RhFeCaP2 in C2 by PET-OMat-S (machine-learned potential) => unit cell volume (Z = 6) 458.8 Å³
SnNa3RbO4 in I4_1/a by r²SCAN => volume of the conventional unit cell (144 atoms) 2445 Å³, volume per atom 16.98 Å³
TlRb2SbSe3 in P2_13 by r2SCAN+rVV10 => cell volume V 966.0 Å³, number of atoms in the cell 28
Cu6Sn5 in C2/m by GGA-PBEsol => unit-cell volume 769.1 Å³, number of atoms in the cell 44
Hf5TiC4N2 in C2/m by PET-OMat-S (machine-learned potential) => volume of the unit cell 286.4 Å³, number of atoms in the cell 24, volume per atom 11.93 Å³
NaCl-type CsBr by GGA-PBEsol => volume of the unit cell 371.6 Å³, number of atoms in the cell 8
Zn2CoZr in I4/mmm by r²SCAN => unit cell volume (Z = 2) 119.4 Å³, volume per atom 14.93 Å³
InPt2Y2 in Cmmm by r²SCAN => unit cell volume (10 atoms) 227.6 Å³
Li5Co2F12 in P312 by r2SCAN+U => unit cell volume 180.3 Å³, number of formula units Z 1
PtZrTiSe6 in P312 by vdW-DF2 => unit cell volume 238.6 Å³, number of formula units Z 1, volume per atom 26.51 Å³
MoHf2Li10N8 in P2_1 by r²SCAN => unit cell volume 415.4 Å³, number of formula units Z 2
LiNiScF6 in P42nm by r2SCAN+U => unit cell volume 205.4 Å³, number of formula units Z 2
SnCs2Cl4I2 in I4/mmm by PET-OMat-S+D3(BJ) (machine-learned potential) => unit cell volume 645.1 Å³, number of formula units Z 2
ZrRu3B2 in P6/mmm by SevenNet-l3i5 (machine-learned potential) => unit cell volume 76.86 Å³, number of formula units Z 1, volume per atom 12.81 Å³
ordered Mg0.75Zn0.25S in Cmmm by r²SCAN => cell volume V 275.1 Å³, number of atoms in the cell 16
B4NPAs2 in Pmm2 by PBE+D3(BJ) => unit cell volume 118.0 Å³, number of formula units Z 1